[r2SCAN+rVV10] C7H13NO8 in #4: calculated direct gap Eg^dir = 4.99 eV